Simulation summary

1. Al5As3Se3 in #25: PBEsol, with HSE06's band energies ambipolar mobility 16.3 cm²/(V s)